Sm3Rh3Al in Cmcm
functional: anisotropic Eliashberg theory in r2SCAN
superconducting temperature by anisotropic Eliashberg theory in r2SCAN: 0.2 K

LaScPd2 in R-3m
functional: DFT (r2SCAN)
resistivity times mean free path along worst axis: 19.1 ×10⁻¹⁶ Ω m²